Computed values

## Mg-terminated KMgF3(001) with an Ir(001) overlayer
r²SCAN+rVV10 with HSE06 band edges results
electron injection barrier: 5.32 eV